1. MgPd8Pt71 in P4/m, #83: r²SCAN maximum on-site magnetic moment 0.33 μ_B, Js 0.16 T, absolute value of the spin polarization at EF 11 %
2. C16H14CdN6S4 in P-1, #2, electrons in the conduction band: r2SCAN + SOC (remark: The electrons are so heavy that they may hop rather than move in bands, which the calculation assumes) largest ratio of power factor to scattering time at 300 K 3.2 ×10¹⁰ W/(m K² s), largest ratio of power factor to scattering time at 600 K 2.0 ×10¹⁰ W/(m K² s), largest ratio of power factor to scattering time at 900 K 1.5 ×10¹⁰ W/(m K² s)
3. Ni2PdSb6 in P-31m, #162: r²SCAN volume-specific absorption cross-section σ_abs/V of a small sphere in H₂O (400–700 nm) 9.9 μm²/μm³, volume-specific absorption cross-section σ_abs/V of a small sphere in H₂O (700–1350 nm) 3.1 μm²/μm³
4. Mg2CdZn3O6 in P3m1, #156: MACE-MPA-0 (machine-learned potential) (remark: without LO-TO splitting) highest optical phonon frequency at Γ 530 cm^-1
5. OII-HfO2, -1.2% biaxial strain parallel to (001): PBEsol minimum optical phonon frequency ω_min at the Γ point (imaginary modes negative) 84.37 cm^-1, average ε∞ 5.775, zero-frequency electronic refractive index (directional average) 2.403 [observed: unstrained HfO2 (phase not stated): electronic permittivity = 4 (from refractive index squared), refractive index = 1.95 (infrared)]
6. ZrNbW6 in P4/mmm, #123: r²SCAN ρ × λ (worst axis) 8.77 ×10⁻¹⁶ Ω m²
7. Ga2SiS in I-42d, #122, S monovacancy (V_S): r2SCAN with HSE06 band edges (remark: further charges may be stable) (2+/0) defect level above the top of the valence band 0.58 eV, (2+/0) defect level below the bottom of the conduction band 1.54 eV, (0/2−) defect level above the top of the valence band 1.27 eV, (0/2−) defect level below the bottom of the conduction band 0.85 eV
8. Cs2LiGaF6 in P-3m1, #164: r²SCAN F 2p electron count per atom (filled states) 5.7, centre of gravity of the occupied F 2p states with respect to the top of the valence band -0.96 eV